Task: estimate the PBE+U result for orthorhombic In$_{3}$Ru$_{2}$Gd$_{2}$ (#62).
Answer: unit cell volume 627.5 Å³, number of atoms in the cell 28 and volume per atom 22.41 Å³

Q: What does r2SCAN+rVV10 give for monoclinic La$_{6}$SiSb$_{2}$Te$_{3}$ (#12)?
A: The unit cell volume is 808.6 Å³ and the number of atoms in the cell is 24.

Q: What does r2SCAN+rVV10 give for monoclinic AsN (#8)?
A: The unit-cell volume (Z = 4) is 188.4 Å³.

Q: What does r2SCAN+U give for HgCrSiF6 (P4/m)?
A: The unit cell volume (9 atoms) is 156.5 Å³.

Q: What does r2SCAN give for rhombohedral ZnThPN (#166)?
A: The unit cell volume (hexagonal axes) is 437.3 Å³ and the number of atoms in the cell is 24.

Task: estimate the PBE result for orthorhombic Ti$_{3}$Mo$_{2}$N$_{5}$ (#71).
Answer: cell volume (Z = 2) 196.7 Å³ and volume per atom 9.835 Å³

Task: estimate the r2SCAN result for trigonal CrRbCsO$_{4}$ (#156).
Answer: cell volume (14 atoms) 288.7 Å³

Task: estimate the r2SCAN+rVV10 result for hexagonal Bi$_{2}$AuY$_{6}$ (#189).
Answer: conventional cell volume 257.4 Å³ and number of formula units Z 1